Computed values

Formula  Space group  Functional  ε_1 at 633 nm  Imaginary part of the dielectric function at 633 nm
Nb2RhPt6  C2/m  r²SCAN  2.2  32
Zr3Si2  P4/mbm  r²SCAN  2.8  19